First-principles data

* U2BiSb (space group R-3m): r2SCAN+rVV10 energy given off in reacting with ice 3.18 eV per molecule
* alpha-UB2C: r2SCAN meta-GGA energy given off in reacting with ice 2.45 eV per molecule